With r2SCAN meta-GGA, we obtain for As8 Ca4 Hf3 Sc1 (R-3m) a position of the reflectivity dip of 400 nm and a reflectance at the dip of 25 %. Calculations on Au6 Cu2 In1 (C2/m) with r2SCAN meta-GGA yield a calculated Eg (with SOC) of 0.00 eV. Calculations on Al2O3 covered by crystalline Hf3AlC4, with 4.5 interfacial O atoms per nm² with r2SCAN meta-GGA (remark: a learned potential made the glass) yield a work function of the separated electrode of 4.696 eV. With HSE06 hybrid DFT, we obtain for substitutional Er on the Mg site (Er_Mg) in H10 Mg3 Rb4 (Cmce) (8f (0, 0.12, 0.84)) (remark: 4f levels left out) a (+/0) charge transition level above the VBM of 3.05 eV, a (+/0) charge transition level below the CBM of 1.41 eV, a (0/-) charge transition level above the VBM of 4.15 eV and a (0/-) charge transition level below the CBM of 0.32 eV. With r2SCAN+U shifted to the HSE06 gap, we obtain for Cs8Fe2O7 (P21/c) a long-wavelength index of refraction of 1.87, an electronic contribution to the dielectric constant of 3.51, an index of refraction at 589 nm of 1.93, a long-wavelength Δn of 0.030, a birefringence (λ = 589 nm) of 0.039 and an Abbe value of 19. With DFT (PBEsol), we obtain for ordered MgSe0.4Te0.6 (I-4m2) (+1.6% [001] uniaxial strain, lateral dimensions fixed) a total energy per atom referenced to zero strain of 1.111 meV/atom and an axial stress under uniaxial loading (tensile positive) of 0.733 GPa. Calculations on Li6PO5I (F-43m) with G0W0+BSE yield an Eb^exc of the direct-exciton ground state of 0.755 eV, an energy of the first bright exciton of 7.674 eV and a BSE refractive index at 589 nm of 1.761. Calculations on Ti2Sn (Cmcm) with r2SCAN meta-GGA yield a stiffness matrix element C11 of 119 GPa, a stiffness matrix element C12 of 76.4 GPa, a stiffness matrix element C13 of 106 GPa, a stiffness matrix element C22 of 155 GPa, a stiffness matrix element C23 of 66.7 GPa and a stiffness matrix element C33 of 182 GPa.